Crystal, Symmetry, System, Functional, V/N [A^3/atom]
Hf-Ti-Rh compound Hf3TiRh2, "P4/mmm, tetragonal", -, r2SCAN meta-GGA, 18.0
Mn-Rh compound Mn3Rh5, "Amm2, orthorhombic", -, r2SCAN meta-GGA, 13.8
Si2SnGe, Cc, -2% uniaxial strain along [001], r2SCAN meta-GGA, 23.7
WIrB4 (tungsten iridium boride), "P-6m2, hexagonal", -, r2SCAN meta-GGA, 9.4
Sc4As3Te, "P6_3/mmc, hexagonal", -, r2SCAN meta-GGA, 21.6
Ga2GeAt6, "R3, rhombohedral", -, r2SCAN+rVV10, 40.5
GdAlxGa1−xO3 (x = 0.375), "Pnma, orthorhombic", random substitutional alloy, r2SCAN meta-GGA, 10.9
In4NAs3, P3m1, at 4.5 GPa, DFT-LDA, 22.9
Pb2ZnO3 (lead zinc oxide), "P-3m1, trigonal", -, sX-LDA, 14.1
Fe2AsP3, "Pm, monoclinic", -, r2SCAN meta-GGA, 13.2
Cu3FeC6N6, "P-31m, trigonal", (11-20) plane strained biaxially by -1%, DFT (PBEsol), 16.3
BaSrIrGa, R3m, -, vdW-DF3-opt1, 33.1